Crystal & Space group & System & Functional & Result \\
\hline
MgHf$_3$Ir$_2$NiIn$_2$ & Amm2 & - & r²SCAN & bulk elastic modulus 149 GPa \\
Sc4In2O9 & P-3c1 & - & r²SCAN & electronic dielectric constant 4.33; ε$_{ion}$ 12.0; refractive index n 2.08; optical anisotropy Δn 0.065; optical reflectivity at photon energies below E$_g$ 0.123; electronic polarizability volume 22.7 Å³ per formula unit \\
Sr$_2$IrAu$_3$Ge$_4$ & P$\bar{4}$m2 & - & r²SCAN & E$_{form}$ -0.49 eV per atom \\
NaYIn$_2$Br$_6$ & R3 & - & PET-OMat-S (machine-learned potential) & bulk elastic modulus 14 GPa \\
Be$_2$HgZnSe$_4$ & Cm & under +1.8% shear between [100] and [010] & EV93 & theoretical smallest direct gap 1.635 eV \\
Gd2AgAl3 & R-3m & - & r²SCAN & EFG tensor eigenvalue V$_{zz}$ for Al 1.46 ×10²¹ V/m²; aluminum electric field gradient (EFG) asymmetry parameter 0.14; absolute value of eQV_zz/h at the aluminum nucleus 5.16 MHz; highest ν$_{NQR}$(Al) 1.54 MHz \\
YCu3Rh4O12 & Im-3 & - & r2SCAN+U & ε″ (interband, 0.5 eV) 15; ε″ (interband, 0.75 eV) 8.0; ε″ (interband, 1 eV) 4.6; ε″ (interband, 1.25 eV) 2.2; ε″ (interband, 1.5 eV) 1.0; ε″ (interband, 2 eV) 6.6 \\
Y$_2$Cu$_2$Ga & Immm & - & GGA-PBEsol & E$_{form}$ -0.41 eV per atom \\